| Compound | Space group | Functional | Remark | Result |
|---|---|---|---|---|
| amorphous Ni57Zn43 | - | r2SCAN | a learned potential made the glass; some cells are partly ordered | density of states at the Fermi level 0.69 per eV per atom; unrenormalized Sommerfeld coefficient γ 1.9 ×10⁻⁴ k_B/K per atom |
| CaIrGa2Al2 intermetallic | Pmma | r2SCAN | - | convex hull distance ΔE_hull 113 meV per atom; E_coh 4.31 eV atom⁻¹; density of states at the Fermi level 0.21 per eV per atom; unrenormalized Sommerfeld coefficient γ_0 2.94 mJ/(mol K²); density ρ 6.43 g/cm³; ΔE_f with SOC -0.621 eV atom⁻¹ |